According to DFT-r2SCAN, Cs₂Hg₃I₆Br₂ [Cm] has a cell volume of 1214 Å³ and a number of formula units Z of 2.
At the DFT-r2SCAN level, CdHgBi2As2 [Pm] shows a volume of the conventional unit cell (6 atoms) of 164.1 Å³ and a volume per atom of 27.36 Å³.
At the DFT-r2SCAN level, Ni2RhIn [F-43m] shows a cell volume of 219.8 Å³ and a number of atoms in the cell of 16.
At the r²SCAN+U level, Cu₂Fe₃Ti(PO₄)₆ [P1] shows a volume of the unit cell (Z = 1) of 432.4 Å³.
According to DFT-HSE06, β-ZnC₂O₄ has a unit cell volume (Z = 2) of 152.3 Å³.
At the DFT-r2SCAN level, Ca₃Pd₂₀Si₆ [Fm3̄m] shows a unit cell volume of 1827 Å³ and a number of atoms in the cell of 116.
At the DFT-PBEsol level, ZrWC2 [P-6m2] shows a unit cell volume (Z = 1) of 44.77 Å³.
According to DFT-r2SCAN, Nb5Mo3 [P4/mmm] has a unit-cell volume (8 atoms) of 136.0 Å³.
At the DFT (LDA) level, InGaN₂ [Pmn2₁] shows a volume of the conventional unit cell of 103.7 Å³ and a number of formula units Z of 2.
At the PBE+U level, Co₂Al₂O₅ [P6₃/mmc] shows a cell volume (Z = 2) of 189.5 Å³.
At the DFT-r2SCAN level, Ca₂Rh₃Zn [R3̄m] shows a unit cell volume (hexagonal axes, 18 atoms) of 318.7 Å³ and a volume per atom of 17.71 Å³.
According to DFT-r2SCAN, HfZr₂N₄ [Cm] has a volume of the conventional unit cell (Z = 2) of 188.3 Å³.